DFT results

r2SCAN shifted to the HSE06 gap predicts that FrO2Sm (R-3m) (remark: 4f levels left out) has a direct optical absorption onset E_onset at 1 μm⁻¹ of 3.95 eV, a calculated optical absorption onset relative to E_g of 0.20 eV, a direct optical absorption onset E_onset at 10 μm⁻¹ of 5.49 eV, a direct contribution to the absorption coefficient at 589 nm of 0.00 per μm and an ideal solar conversion efficiency of a 0.5 micron thick PV cell without phonon-assisted absorption of 0.1 %.
r2SCAN meta-GGA predicts that Ca4GaZn2 (R-3m) has a real part ε_1 of the complex permittivity for 633 nm light of -8.5 and an Im(ε) at 633 nm of 7.5.